DFT results

| Compound | Space group | Functional | Inverse screening length [Å⁻¹] |
|---|---|---|---|
| orthorhombic Cs2Te3 | Cmc21 | a fit to the RPA's screening (on r²SCAN's bands) | 1.06 |
| InVO4 | Cmmm | a fit to the RPA's screening (on r²SCAN's bands) | 1.39 |
| trigonal W12Po2Se11S11 | P31m | a fit to the RPA's screening (on r²SCAN's bands) | 1.33 |